First-principles data

Compound	Space group	Theory	Result
CaMoS2Cl	I-4m2, No. 119	PET-OMat-S (machine-learned potential)	unit cell volume 245.8 Å³; number of atoms in the cell 10
Ca3BiClBr2	P4/mmm, No. 123	HSE	unit cell volume (7 atoms) 230.1 Å³
Hf2TiVO8	Imm2, No. 44	LDA	unit cell volume (Z = 2) 262.0 Å³; volume per atom 10.92 Å³
BaY2Mg2C3	P-1	r²SCAN	unit cell volume (Z = 10) 1851 Å³; volume per atom 23.14 Å³
CdZnO2	P-4m2, No. 115	PET-MAD-S 1.6 (machine-learned potential)	unit cell volume 55.33 Å³; number of atoms in the cell 4; volume per atom 13.83 Å³
alpha-PbAlO(BO3)	-	HSEsol	unit cell volume (28 atoms) 317.5 Å³
cubic Laves phase ScIr2	-	r2SCAN+D3	unit cell volume 393.8 Å³; number of atoms in the cell 24
Rh2Cu7	P-31m, No. 162	HSE	unit cell volume (Z = 1) 111.3 Å³; volume per atom 12.37 Å³
Bi2MnFeO6	R3, No. 146	PET-OMat-S (machine-learned potential)	unit cell volume (hexagonal axes) 386.0 Å³; number of formula units Z 3
zirconium tritelluride	P21/m, No. 11	optPBE-vdW	unit cell volume 245.5 Å³; number of formula units Z 2
SrCa3Si8	C222, No. 21	r²SCAN	unit cell volume 507.6 Å³; number of formula units Z 2
HgZn2SeTe2	P3m1, No. 156	GGA-PBEsol	unit cell volume 168.5 Å³; number of atoms in the cell 6
CdTeO4	Pbcn	r²SCAN	unit cell volume (24 atoms) 315.6 Å³
CuBiTe2	I-42d, No. 122	r²SCAN	unit cell volume (Z = 4) 541.9 Å³; volume per atom 33.87 Å³
Ni5InTe2	I4/mmm, No. 139	r²SCAN	unit cell volume (16 atoms) 282.7 Å³
zinc selenide	P42/mnm, No. 136	vdW-DF3-opt2	unit cell volume (Z = 4) 191.9 Å³
Mn7GeN2	P4/mmm, No. 123	r2SCAN+rVV10	unit cell volume 125.1 Å³; number of atoms in the cell 10; volume per atom 12.51 Å³
2H-silicon carbide	P63mc, No. 186	GGA-PBEsol	unit cell volume (4 atoms) 41.43 Å³
Cs5AgO2Te	P4/mmm	MACE-MPA-0 (machine-learned potential)	unit cell volume 361.5 Å³; number of atoms in the cell 9; volume per atom 40.16 Å³
4H-indium antimonide	P63mc, No. 186	r2SCAN+rVV10	unit cell volume (Z = 4) 277.2 Å³; volume per atom 34.65 Å³
tantalum(V) nitride	Cmcm, No. 63	PET-OMat-S (machine-learned potential)	unit cell volume (32 atoms) 416.5 Å³
Ce4H(NH2)3N4	Cm, No. 8	r²SCAN	unit cell volume 400.0 Å³; number of atoms in the cell 36; volume per atom 11.11 Å³
cuprite-type silver oxide	-	GGA-PBEsol	unit cell volume 104.1 Å³; number of formula units Z 2
CaMoS4	I41/a	PET-MAD-S 1.6 (machine-learned potential)	unit cell volume (Z = 4) 572.7 Å³